Calculated properties

r²SCAN predicts that B4 Co1 Fe3 La1 (space group No. 7) has a mass density of 6.94 g/cm3, an energy relative to the most stable decomposition products of 117 meV atom⁻¹, an energy of cohesion of 5.55 eV/atom and a N(E_F) of 0.47 per eV per atom.

GGA-PBE predicts that URuB4 (space group Cmmm) has a mass density of 10.49 g/cm3, an energy relative to the most stable decomposition products of -62 meV atom⁻¹, an energy of cohesion of 6.87 eV/atom and a N(E_F) of 0.74 per eV per atom.

r²SCAN gives LaThPd2Si6 (space group P4mm) a mass density of 6.90 g/cm3, an energy relative to the most stable decomposition products of 30 meV atom⁻¹, an energy of cohesion of 5.29 eV/atom and a N(E_F) of 0.24 per eV per atom.

Experiment gives MnB (Pnma) a density of 6.37 g/cm³ (X-ray density). r²SCAN predicts that CrB-type manganese monoboride has a mass density of 6.54 g/cm3, an energy relative to the most stable decomposition products of 11 meV atom⁻¹, an energy of cohesion of 5.17 eV/atom and a N(E_F) of 0.31 per eV per atom.

r²SCAN gives Ac2 Cu1 O4 (space group No. 139) a mass density of 8.75 g/cm3, an energy relative to the most stable decomposition products of 17 meV atom⁻¹ and an energy of cohesion of 5.98 eV/atom.

r²SCAN predicts that B1 Ru1 W1 (space group No. 51) has a mass density of 14.17 g/cm3, an energy of cohesion of 7.05 eV/atom and a N(E_F) of 0.53 per eV per atom.

GGA-PBE predicts that Cs6AlSb3 (space group P63/m) has a mass density of 3.54 g/cm3, an energy relative to the most stable decomposition products of 17 meV atom⁻¹, an energy of cohesion of 2.00 eV/atom and a N(E_F) of 0.48 per eV per atom.

r²SCAN gives Au3 Cu1 (space group No. 221) a mass density of 16.85 g/cm3, an energy relative to the most stable decomposition products of 13 meV atom⁻¹, an energy of cohesion of 3.56 eV/atom and a N(E_F) of 0.27 per eV per atom.

r²SCAN+rVV10 predicts that ordered Rb0.2Li0.8Br (space group No. 4) has a mass density of 3.05 g/cm3, an energy relative to the most stable decomposition products of 36 meV atom⁻¹ and an energy of cohesion of 3.22 eV/atom.

r²SCAN+rVV10 predicts that F4 Ni1 Tl2 (space group No. 139) has a mass density of 8.07 g/cm3, an energy relative to the most stable decomposition products of -10 meV atom⁻¹ and an energy of cohesion of 3.98 eV/atom.

r²SCAN+rVV10 gives As2 Hg1 O3 (space group No. 191) a mass density of 5.11 g/cm3, an energy relative to the most stable decomposition products of 171 meV atom⁻¹ and an energy of cohesion of 3.48 eV/atom.

r²SCAN+rVV10 gives Li3 Pa1 Se4 (space group No. 13) a mass density of 5.41 g/cm3, an energy relative to the most stable decomposition products of -53 meV atom⁻¹ and an energy of cohesion of 4.32 eV/atom.

r²SCAN predicts that Mn2 O1 Se1 (space group No. 33) has a mass density of 4.82 g/cm3, an energy relative to the most stable decomposition products of 2 meV atom⁻¹ and an energy of cohesion of 4.38 eV/atom.

GGA-PBE predicts that Y7FeGe (space group Immm) has a mass density of 4.94 g/cm3, an energy relative to the most stable decomposition products of 80 meV atom⁻¹, an energy of cohesion of 4.40 eV/atom and a N(E_F) of 1.21 per eV per atom.

r²SCAN+U gives Li3 Ni1 O4 (space group No. 92) a mass density of 3.71 g/cm3 and an energy relative to the most stable decomposition products of 121 meV atom⁻¹.

GGA-PBE predicts that La1 Zn3 (space group No. 63) has a mass density of 6.47 g/cm3, an energy relative to the most stable decomposition products of 17 meV atom⁻¹, an energy of cohesion of 2.22 eV/atom and a N(E_F) of 0.99 per eV per atom.

r²SCAN predicts that ScWN3 (space group R3c) has a mass density of 7.78 g/cm3 and an energy of cohesion of 6.38 eV/atom.

In experiments on Cu3SnS4 (I-42m), the density is 4.645 g/cm³ (tetragonal, calculated from X-ray cell). r²SCAN predicts that Cu3SnS4 (space group I-42m) has a mass density of 4.73 g/cm3, an energy relative to the most stable decomposition products of -19 meV atom⁻¹, an energy of cohesion of 3.78 eV/atom and a N(E_F) of 0.48 per eV per atom.

r²SCAN predicts that F6 H1 Rb1 Si1 (space group No. 1) has a mass density of 3.14 g/cm3 and an energy of cohesion of 4.44 eV/atom.

r²SCAN gives Ba1 Ge2 Rh2 (space group No. 14) a mass density of 7.44 g/cm3, an energy relative to the most stable decomposition products of 17 meV atom⁻¹, an energy of cohesion of 4.94 eV/atom and a N(E_F) of 0.35 per eV per atom.

r²SCAN+rVV10 predicts that B2 O6 Rb2 Ti1 (space group No. 166) (no spin) has a mass density of 4.03 g/cm3 and an energy of cohesion of 6.03 eV/atom.

r²SCAN gives Fe2AlGe (space group Fm-3m) a mass density of 7.49 g/cm3, an energy of cohesion of 4.17 eV/atom and a N(E_F) of 0.56 per eV per atom.

GGA-PBE gives Al2 Sc1 Si1 (space group No. 129) a mass density of 3.13 g/cm3, an energy of cohesion of 4.25 eV/atom and a N(E_F) of 0.33 per eV per atom.

Experimentally, unstrained LiAl (δ, cubic, Fd-3m) has a density of 1.725 g/cm³. GGA-PBEsol predicts that β-lithium aluminide (-2% biaxial strain in the (001) plane) has a mass density of 1.821 g/cm3, a mean distance to the closest neighbouring atom of 2.720 angstrom, a minimum distance from Al to its nearest neighbors of 2.720 angstrom, a longest Al bond length in the first coordination shell of 2.720 angstrom and a lattice strain Δd/d_0 of the (001) planes of 2.090 %.